DFT results

Task: estimate the r2SCAN meta-GGA result for PrMg12 (I4/mmm) (remark: 4f levels left out).
Answer: theoretical band gap 0.00 eV

Q: What does PET-OMat-S (machine-learned potential) give for Be3Zn3S4Te2 (P3m1)?
A: The softest optical mode frequency at q = 0 (negative if unstable) is 36.37 cm⁻¹, the average κ<sub>L</sub> at 300 K is 11.46 W/(m·K), the lattice thermal conductivity perpendicular to the c axis at 300 K is 12.74 W/(m·K), the lattice thermal conductivity κ<sub>L</sub> along c at 300 K is 8.918 W/(m·K) and the average lattice thermal conductivity of the isotopically pure crystal at 300 K is 12.15 W/(m·K).

Task: estimate the r2SCAN meta-GGA result for BiMg<sub>4</sub>NSn (Cmcm).
Answer: N(E<sub>F</sub>) with SOC 0.35 per eV per atom

Q: What does r2SCAN meta-GGA give for BaPtAg2In4 (R-3m)?
A: The per-atom electron population of the occupied In(5s) states is 1.3, the E<sub>F</sub>-referenced center of mass of the occupied In 5s partial DOS is -5.58 eV, the per-atom electron population of the occupied In(5p) states is 2.3 and the E<sub>F</sub>-referenced center of mass of the occupied In 5p partial DOS is -3.09 eV.

Task: estimate the r²SCAN+U+rVV10 result for Br<sub>8</sub>KTlV<sub>2</sub> (R-3).
Answer: distance to the convex hull 91 meV per atom, mass density 4.02 g/cc and E<sub>form</sub> (SOC) -1.085 eV/atom

Task: estimate the HSE06 hybrid DFT result for Na<sub>3</sub>CmI<sub>6</sub> (C2).
Answer: theoretical band gap 4.09 eV

Q: What does r2SCAN meta-GGA give for La2PdPt4Zn3 (P-4m2)?
A: The density of states at the Fermi level is 0.42 per eV per atom.

Task: estimate the r²SCAN + spin-orbit coupling result for p-type transport in Ca<sub>2</sub>MgMoO<sub>6</sub> (P2<sub>1</sub>/c) (remark: The holes are so heavy that they may hop rather than move in bands, which the calculation assumes).
Answer: 600 K Seebeck coefficient when doped to 1e+18 carriers per cubic centimeter 890 μV/K, 600 K Seebeck coefficient when doped to 1e+19 carriers per cubic centimeter 692 μV/K, 600 K Seebeck coefficient when doped to 1e+20 carriers per cubic centimeter 494 μV/K and 600 K Seebeck coefficient when doped to 1e+21 carriers per cubic centimeter 298 μV/K

Task: estimate the HSE06 + spin-orbit coupling result for Ag2BeSnSe4 (I-42m).
Answer: intrinsic Seebeck coefficient at 600 K -348 μV/K and intrinsic Seebeck coefficient at 900 K -244 μV/K

Task: estimate the r²SCAN+rVV10 result for amorphous Si<sub>0.77</sub>Zr<sub>0.14</sub>B<sub>0.09</sub>O<sub>1.955</sub> (remark: a learned potential made the glass).
Answer: ρ 2.559 g/cc, Young's modulus 60.704 GPa, average cation CN 4.050, mean bond distance 1.670 Å and formation energy -3.008 eV/atom

Task: estimate the HSE06+D3 result for Hf2Pt2S3Se5 (P3m1) (+2% uniaxial strain along [1-100], other dimensions held).
Answer: theoretical min. direct gap 1.599 eV, strain energy 4.010 meV per atom and stress along the uniaxial loading direction (positive for tension) 2.904 GPa

Q: What does r2SCAN meta-GGA give for Al<sub>2</sub>Ca<sub>2</sub>InPt<sub>5</sub> (P4/mbm)?
A: The density of states at the Fermi level is 0.34 per eV per atom.

Q: What does r2SCAN meta-GGA give for an excess electron self-trapped as a small polaron in MgO<sub>7</sub>S<sub>2</sub> (P-1)?
A: The activation energy for hopping is 1.63 eV.

Task: estimate the r2SCAN meta-GGA result for RhSr<sub>3</sub>Zn (Pmmn).
Answer: average atomic basin volume of strontium from Bader analysis 25.6 Å³, average atomic basin volume of rhodium from Bader analysis 45.5 Å³ and average atomic basin volume of zinc from Bader analysis 42.6 Å³

Task: estimate the r²SCAN + spin-orbit coupling result for holes in KCaP3O9 (P-6c2).
Answer: 900 K Seebeck coefficient when doped to 1e+18 carriers per cubic centimeter 796 μV/K, 900 K Seebeck coefficient when doped to 1e+19 carriers per cubic centimeter 598 μV/K, 900 K Seebeck coefficient when doped to 1e+20 carriers per cubic centimeter 399 μV/K and 900 K Seebeck coefficient when doped to 1e+21 carriers per cubic centimeter 199 μV/K

Q: What does r2SCAN meta-GGA give for Bi<sub>4</sub>Gd<sub>4</sub>Pd<sub>3</sub>Pt (P-43m)?
A: The magnetic moment per atom is 2.34 μB/atom.